Computed values

According to hybrid DFT (HSE06), Nb₄MoSe₉S in R3m has a computed energy band gap of 0.00 eV.

According to hybrid DFT (HSE06), Cs₃Co₂F₉ in C2/c has a computed energy band gap of 4.11 eV.

According to DFT (r2SCAN), Zr₂TiGa₃ in P4/mmm has a computed energy band gap of 0.00 eV.

At the MS1 level, Be2SnPbAs4 in I-4 (at 2 GPa) shows a computed energy band gap of 0.26 eV.

At the hybrid DFT (HSE06) level, CmPoBr in P4/nmm shows a computed energy band gap of 0.66 eV.

At the DD-r2SCANH level, C₁₄H₁₂O₈S₄ in P1̄ (at 3 GPa) shows a computed energy band gap of 2.29 eV.

At the HSE06+D3 level, AgCd2InS4 in Cm shows a computed energy band gap of 1.33 eV.

According to HISS, TaTiGe in P6̄2m has a computed energy band gap of 0.00 eV.

According to hybrid DFT (HSE06), Tl2BeSnSe4 in I-4 has a computed energy band gap of 1.98 eV.

At the hybrid DFT (HSE06) level, chalcopyrite CuBSe2 in I-42d shows a computed energy band gap of 2.41 eV.

According to DFT (r2SCAN), fluorite-type PtSn₂ in Fm3̄m (+1.5% biaxial strain in the (111) plane, other dimensions held) has a computed energy band gap of 0.00 eV.

According to hybrid DFT (HSE06), Cs₃SrMg₂Cl₉ in P3̄m1 has a computed energy band gap of 6.37 eV.

According to hybrid DFT (HSE06), Fe₂Pd₂Pt in Immm has a computed energy band gap of 0.00 eV.

At the hybrid DFT (HSE06) level, C₈H₁₀Li₄O₁₃ in C222₁ shows a computed energy band gap of 6.31 eV.

At the DD-PBE0 level, Rb₂KTeH in P4/mmm (+3% uniaxial strain along [100], other dimensions held) shows a computed energy band gap of 4.09 eV.

According to sX-LDA, GaAl2B2P5 in R3m (on the lattice of GaAl2B2As5) has a computed energy band gap of 1.12 eV.

At the hybrid DFT (HSE06) level, Ag₃InF₆ in P2₁/c shows a computed energy band gap of 2.74 eV.

According to DFT (r2SCAN), YPd₂F₈ in C2/m has a computed energy band gap of 0.00 eV.

According to vdW-DF3-opt1, the (010) surface of BeZn3SeTe3 in Cm (6.2 Å film) has a computed energy band gap of 1.90 eV.

At the DFT (PBEsol) level, AlMo₅ in Cmmm (-0.75% biaxial strain in the (010) plane) shows a computed energy band gap of 0.00 eV.

At the HSE06+D3 level, carbon diselenide (CSe₂) in Pbcn shows a computed energy band gap of 3.12 eV.

At the DFT (r2SCAN) level, Sc₂Pd₉In in P4/mmm shows a computed energy band gap of 0.00 eV.

At the r2SCAN+rVV10 level, RhTaMoO₇ in P2₁ shows a computed energy band gap of 0.28 eV.

According to r2SCAN+rVV10, Sb₃Se₄ in R3̄m has a computed energy band gap of 0.00 eV.